BEEF-vdW predicts that CdSiPBi (I2_12_12_1) has a unit-cell volume (16 atoms) of 447.1 Å³.
DFT-PBEsol gives Li2LaLuTe4 (P2/m) a unit-cell volume of 227.6 Å³ and a number of formula units Z of 1.
DFT (LDA) predicts that NaOH (P4/nmm) (remark: doubtful: it relaxed to a cell whose proportions differ from the given one's by over 8%) has a unit-cell volume (Z = 2) of 53.84 Å³ and a volume per atom of 8.974 Å³.
DFT-r2SCAN gives Ba2SnWO6 (P21/c) a unit-cell volume of 648.8 Å³ and a number of atoms in the cell of 40.
DFT-PBEsol predicts that NaLaTi2O6 (P4/mmm) has a unit-cell volume (10 atoms) of 115.6 Å³.
DFT-PBEsol gives Li3Sb (Fm-3m) a unit-cell volume (Z = 4) of 273.5 Å³.
RPBE predicts that SnSi2 (P3m1) has a unit-cell volume of 156.8 Å³ and a number of atoms in the cell of 6.
Vashishta (force field) gives ZB InP a unit-cell volume of 202.1 Å³ and a number of atoms in the cell of 8.
DFT-r2SCAN predicts that RaSrSnO4 (Aem2) has a unit-cell volume of 454.4 Å³ and a number of atoms in the cell of 28.
DFT-PBEsol gives rhombohedral BaTiO3 a unit-cell volume (hexagonal axes) of 190.4 Å³ and a number of formula units Z of 3.
DFT-PBE predicts that CuInGaO4 (R3m) has a unit-cell volume (hexagonal axes) of 252.6 Å³ and a number of atoms in the cell of 21.
SevenNet-l3i5 (machine-learned potential) gives FeRu4In5 (P4/mmm) a unit-cell volume (Z = 1) of 171.1 Å³ and a volume per atom of 17.11 Å³.
DFT (LDA) predicts that LiAg2Ge (Fm-3m) has a unit-cell volume of 240.5 Å³ and a number of formula units Z of 4.
r2SCANh predicts that Rb6MnInO6 (P2_1) has a unit-cell volume of 592.5 Å³ and a number of atoms in the cell of 28.
DFT-PBEsol predicts that CsBi2F7 (Cmmm) has a unit-cell volume (20 atoms) of 390.6 Å³.
r2SCAN+rVV10 predicts that TlRhSn2S6 (P-31m) has a unit-cell volume of 266.9 Å³, a number of formula units Z of 1 and a volume per atom of 26.69 Å³.
DFT-PBEsol gives MgCoIr (Cmcm) a unit-cell volume (Z = 8) of 337.9 Å³.
r2SCAN+rVV10 gives C5H9NO3S (P212121) a unit-cell volume (76 atoms) of 677.2 Å³.
DFT-r2SCAN predicts that BaMoS4 (I41/a) has a unit-cell volume (Z = 4) of 686.8 Å³ and a volume per atom of 28.61 Å³.
DFT-HSE06 predicts that Li4Y3LuPt4Ge4 (P-43m) has a unit-cell volume of 270.8 Å³ and a number of atoms in the cell of 16.
DFT-PBEsol gives Ca2Pd2Ru2Si3Ge (C2) a unit-cell volume of 337.8 Å³ and a number of formula units Z of 2.
MACE-MPA-0 (machine-learned potential) predicts that Nb (Fm-3m) has a unit-cell volume (4 atoms) of 75.03 Å³ and a volume per atom of 18.76 Å³.
DFT-HSE06 gives Nb6Mg3Ag (Amm2) a unit-cell volume (20 atoms) of 378.7 Å³.
DFT-HSE06 predicts that LiNbRhTl (F-43m) has a unit-cell volume of 253.1 Å³, a number of formula units Z of 4 and a volume per atom of 15.82 Å³.